Calculated properties

scheelite-type NaTcO4, at 300 K by r2SCAN => third-order force as a percentage of the second-order force for classical thermal displacements 14
triclinic Sr3LaMn2W2O12 in #1, at 600 K by r²SCAN+U => third-order force as a percentage of the second-order force for classical thermal displacements 24, percent of heat-carrying phonon scattering due to four-phonon processes 12, percentage of lattice thermal conductivity from wave-like tunnelling 39